{"formula": "LaNpSn6", "sg": "P4/mmm", "case": "237Np Mössbauer spectrum", "xc": "r²SCAN", "Np Mössbauer shift δ (w.r.t. NpAl2) [mm/s]": 21}
{"formula": "Cs2NpF7", "sg": "C2/c", "case": "237Np Mössbauer spectrum", "xc": "r²SCAN", "Np Mössbauer shift δ (w.r.t. NpAl2) [mm/s]": -36}
{"formula": "Li3Cr2NpS6", "sg": "C2/m", "case": "237Np Mössbauer spectrum", "xc": "r²SCAN", "Np Mössbauer shift δ (w.r.t. NpAl2) [mm/s]": 14}